We ran r2SCAN on Mg<sub>2</sub>Ca<sub>3</sub> (Fdd2) and found that its g(E<sub>F</sub>) is 0.90 per eV per atom.
We ran r2SCAN on Ga<sub>2</sub>TaZr<sub>2</sub> (P4/mbm) and found that its g(E<sub>F</sub>) is 0.69 per eV per atom.
When SnAgCa (Imm2) is calculated with r2SCAN, the g(E<sub>F</sub>) is 0.25 per eV per atom.
When Ni<sub>2</sub>O<sub>5</sub>P (Pnma) is calculated with r2SCAN+U, the g(E<sub>F</sub>) is 0.19 per eV per atom.
We ran r2SCAN+rVV10 on La<sub>5</sub>Si<sub>2</sub>Bi<sub>2</sub> (Cmce) and found that its g(E<sub>F</sub>) is 0.69 per eV per atom.
We ran r2SCAN on MgSc<sub>2</sub>Y<sub>3</sub> (P4/mmm) and found that its g(E<sub>F</sub>) is 0.75 per eV per atom.
We ran r2SCAN on In<sub>2</sub>Pt<sub>9</sub>Pd (P4/mmm) and found that its g(E<sub>F</sub>) is 0.99 per eV per atom.
When anti-cotunnite SnMg<sub>2</sub> is calculated with r2SCAN, the g(E<sub>F</sub>) is 0.21 per eV per atom.
When Pd<sub>6</sub>Mg<sub>5</sub>P (Cmmm) is calculated with r2SCAN, the g(E<sub>F</sub>) is 0.37 per eV per atom.
When CoMg<sub>3</sub>La (P2<sub>1</sub>/m) is calculated with r2SCAN, the g(E<sub>F</sub>) is 0.49 per eV per atom.
We ran r2SCAN on Pd<sub>6</sub>GeSb<sub>2</sub> (P-62m) and found that its g(E<sub>F</sub>) is 0.48 per eV per atom.
We ran r2SCAN on Sc<sub>7</sub>C<sub>2</sub>Bi<sub>3</sub> (Cmmm) and found that its g(E<sub>F</sub>) is 0.46 per eV per atom.
We ran r2SCAN on CoYbC<sub>2</sub> (Amm2) and found that its g(E<sub>F</sub>) is 0.44 per eV per atom.
When ZnAgRuLa<sub>2</sub> (P2<sub>1</sub>/m) is calculated with r2SCAN, the g(E<sub>F</sub>) is 0.68 per eV per atom.
When Ga<sub>2</sub>Ag<sub>9</sub>Ca<sub>3</sub> (Immm) is calculated with r2SCAN, the g(E<sub>F</sub>) is 0.35 per eV per atom.
When Sn<sub>6</sub>AuPd (C2/m) is calculated with r2SCAN, the g(E<sub>F</sub>) is 0.51 per eV per atom.
When Ir<sub>9</sub>NiMn<sub>2</sub> (P4/mmm) is calculated with r2SCAN, the g(E<sub>F</sub>) is 0.90 per eV per atom.
When GaPt<sub>3</sub>Pd (Cmcm) is calculated with r2SCAN, the g(E<sub>F</sub>) is 0.71 per eV per atom.
When Pt<sub>9</sub>Fe<sub>2</sub>Nb (P4/mmm) is calculated with r2SCAN, the g(E<sub>F</sub>) is 0.52 per eV per atom.
When Sc<sub>3</sub>SiSe (P2<sub>1</sub>/m) is calculated with r2SCAN, the g(E<sub>F</sub>) is 0.81 per eV per atom.
When Rh<sub>9</sub>WTi<sub>2</sub> (P4/mmm) is calculated with r2SCAN, the g(E<sub>F</sub>) is 0.53 per eV per atom.
When RhAcPO (P4/nmm) is calculated with r2SCAN, the g(E<sub>F</sub>) is 0.29 per eV per atom.
We ran r2SCAN on Al<sub>7</sub>Fe<sub>5</sub>Zr (Imm2) and found that its g(E<sub>F</sub>) is 0.42 per eV per atom.
We ran r2SCAN on Pa<sub>3</sub>Li<sub>4</sub>NaSe<sub>8</sub> (R-3m) and found that its g(E<sub>F</sub>) is 0.41 per eV per atom.